[r2SCAN+U] SrMn(SeO4)2 (R-3): elastic stiffness C15 = 1.2 GPa